Simulation summary

Formula & Case & Method & Highest phonon energy [meV] \\
\hline
rock-salt SrO & electrons & PBEsol on HSE06 bands & 58 \\
L21 Cu$_{2}$TiAl & - & r2SCAN & 41 \\